crystal & symmetry & method & result & experimental value \\
\hline
ReWScRa4O12 & No. 160 & r2SCAN shifted to the HSE06 gap & refractive index at 589 nm (across c) 2.30; refractive index at 589 nm (along c) 2.24 & - \\
BiBa3N2 & No. 63 & r2SCAN+rVV10 shifted to the HSE06 gap & refractive index at 589 nm (along a) 4.11; refractive index at 589 nm (along b) 3.67; refractive index at 589 nm (along c) 3.49 & - \\
C14H22N2Sn & No. 63 & r2SCAN+rVV10 shifted to the HSE06 gap & refractive index at 589 nm (along a) 1.72; refractive index at 589 nm (along b) 2.16; refractive index at 589 nm (along c) 1.88 & - \\
Ba6Na2Si4O15 & No. 14 & r2SCAN shifted to the HSE06 gap & refractive index at 589 nm (along c) 1.75; refractive index at 589 nm (perpendicular to the bc plane) 1.77; refractive index at 589 nm (along b) 1.77 & - \\
ferroelectric N2H8SO4 & - & r2SCAN+rVV10 shifted to the HSE06 gap & refractive index at 589 nm (along a) 1.55; refractive index at 589 nm (along b) 1.55; refractive index at 589 nm (along c) 1.56 & N2H8SO4 (mascagnite, Pnma): refractive index = 1.533 \\
hexagonal FeTmO3 & No. 185 & r2SCAN+U shifted to the HSE06 gap & refractive index at 589 nm (across c) 2.13; refractive index at 589 nm (along c) 2.18 & - \\
Cs3Ag2PuCl8 & C2/m & r2SCAN+rVV10 shifted to the HSE06 gap & refractive index at 589 nm (along b) 1.67; refractive index at 589 nm (at 6° from a) 1.67; refractive index at 589 nm (nearly perpendicular to the ab plane) 1.71 & - \\
NaBeCrSe3 & Cmcm & r2SCAN shifted to the HSE06 gap & refractive index at 589 nm (along a) 3.25; refractive index at 589 nm (along b) 2.84; refractive index at 589 nm (along c) 2.95 & - \\
C9H10ClFO2S & No. 2 & r2SCAN+rVV10 shifted to the HSE06 gap & refractive index at 589 nm (at 55° from a) 1.58; refractive index at 589 nm (at 42° from b) 1.78; refractive index at 589 nm (at 29° from c) 1.90 & - \\
chalcopyrite SnBeAs2 & No. 122 & r2SCAN shifted to the HSE06 gap & refractive index at 589 nm (across c) 4.05; refractive index at 589 nm (along c) 3.84 & - \\
Ac3FeO6 & Cmc21 & r2SCAN+U shifted to the HSE06 gap & refractive index at 589 nm (along a) 1.99; refractive index at 589 nm (along b) 1.99; refractive index at 589 nm (along c) 2.01 & - \\
CoMgF5 & No. 14 & r2SCAN+U shifted to the HSE06 gap & refractive index at 589 nm (along c) 1.51; refractive index at 589 nm (perpendicular to the bc plane) 1.57; refractive index at 589 nm (along b) 1.59 & - \\
MnPb4S5 & No. 79 & r2SCAN+rVV10 shifted to the HSE06 gap & refractive index at 589 nm (across c) 4.20; refractive index at 589 nm (along c) 4.14 & - \\
NaCs2BP2 & No. 12 & r2SCAN+rVV10 shifted to the HSE06 gap & refractive index at 589 nm (along b) 2.14; refractive index at 589 nm (at 47° from c) 2.62; refractive index at 589 nm (at 19° from a) 2.68 & - \\
GaInLi2O4 & No. 10 & r2SCAN shifted to the HSE06 gap & refractive index at 589 nm (perpendicular to the bc plane) 1.86; refractive index at 589 nm (along b) 1.91; refractive index at 589 nm (along c) 1.93 & - \\
SnTi2CaO6 & No. 38 & r2SCAN shifted to the HSE06 gap & refractive index at 589 nm (along a) 2.25; refractive index at 589 nm (along b) 2.30; refractive index at 589 nm (along c) 2.30 & - \\
SnBi2Cs2S6 & No. 12 & r2SCAN shifted to the HSE06 gap with spin–orbit coupling & refractive index at 589 nm (perpendicular to the ab plane) 2.78; refractive index at 589 nm (along a) 3.35; refractive index at 589 nm (along b) 3.39 & - \\
GaH2P3O10 & No. 14 & r2SCAN shifted to the HSE06 gap & refractive index at 589 nm (at 33° from c) 1.57; refractive index at 589 nm (along b) 1.58; refractive index at 589 nm (at 56° from a) 1.59 & - \\
Bi5SrO9 & No. 1 & r2SCAN+rVV10 shifted to the HSE06 gap & refractive index at 589 nm (at 12° from a) 2.22; refractive index at 589 nm (at 28° from c) 2.33; refractive index at 589 nm (at 24° from b) 2.47 & - \\
MnKHP3O10 & No. 2 & r2SCAN+U shifted to the HSE06 gap & refractive index at 589 nm (at 28° from b) 1.58; refractive index at 589 nm (at 48° from a) 1.65; refractive index at 589 nm (at 24° from c) 1.72 & - \\
MnMgGe2O6 & No. 14 & r2SCAN+U shifted to the HSE06 gap & refractive index at 589 nm (at 27° from c) 1.81; refractive index at 589 nm (along b) 1.83; refractive index at 589 nm (at 12° from a) 1.83 & - \\
NaCrSe2O8 & No. 12 & r2SCAN shifted to the HSE06 gap & refractive index at 589 nm (perpendicular to the bc plane) 1.77; refractive index at 589 nm (along b) 1.79; refractive index at 589 nm (along c) 1.81 & - \\
Ba6AsSe3S2 & No. 12 & r2SCAN+rVV10 shifted to the HSE06 gap & refractive index at 589 nm (at 4° from c) 2.30; refractive index at 589 nm (along b) 2.47; refractive index at 589 nm (nearly perpendicular to the bc plane) 2.48 & - \\
GeO2 & No. 70 & r2SCAN shifted to the HSE06 gap & refractive index at 589 nm (along a) 1.58; refractive index at 589 nm (along b) 1.60; refractive index at 589 nm (along c) 1.58 & GeO2 (quartz type, P3121): refractive index = 1.697 (single crystal, at 589 nm, in the basal plane); GeO2 (α-quartz type, P3121): refractive index = 1.735 (along c) \\
OsRb2Br4Cl2 & No. 12 & r2SCAN+rVV10 shifted to the HSE06 gap & refractive index at 589 nm (along b) 2.12; refractive index at 589 nm (at 26° from a) 2.12; refractive index at 589 nm (at 15° from c) 2.33 & - \\
TiCs2F6 & No. 164 & r2SCAN shifted to the HSE06 gap & refractive index at 589 nm (across c) 1.57; refractive index at 589 nm (along c) 1.55 & - \\
Ca2KCsSb2 & No. 99 & r2SCAN+rVV10 shifted to the HSE06 gap & refractive index at 589 nm (across c) 2.84; refractive index at 589 nm (along c) 2.86 & - \\
Na3OsCl8 & C222 & r2SCAN+rVV10 shifted to the HSE06 gap & refractive index at 589 nm (along a) 2.04; refractive index at 589 nm (along b) 2.20; refractive index at 589 nm (along c) 1.36 & - \\
C5H4BrNO & Pna21 & r2SCAN+rVV10 shifted to the HSE06 gap & refractive index at 589 nm (along a) 1.91; refractive index at 589 nm (along b) 2.00; refractive index at 589 nm (along c) 1.67 & - \\
Pu2NpK2S6 & No. 12 & r2SCAN+rVV10 shifted to the HSE06 gap & refractive index at 589 nm (nearly perpendicular to the ab plane) 2.10; refractive index at 589 nm (at 3° from a) 3.15; refractive index at 589 nm (along b) 3.31 & - \\
SrPtP2O8 & No. 12 & r2SCAN shifted to the HSE06 gap & refractive index at 589 nm (at 21° from a) 1.85; refractive index at 589 nm (along b) 1.90; refractive index at 589 nm (at 17° from c) 1.94 & - \\
CsPH2 & No. 44 & r2SCAN+rVV10 shifted to the HSE06 gap & refractive index at 589 nm (along a) 1.77; refractive index at 589 nm (along b) 1.90; refractive index at 589 nm (along c) 1.81 & - \\